crystal  space group  method  colour CIELAB (L*)  colour CIELAB (a*)  colour CIELAB (b*)  colour CIELAB (C*)
BaMgCu  P-62m  r2SCAN  83  -1  16  16
orthorhombic Cu2Au8Ge  Immm  r2SCAN  85  0.00  11  11
trigonal HfNb3C2As2  P3m1  r2SCAN  77  3  5  6
Ba2AuSn3  Fmmm  r2SCAN  73  1  5  6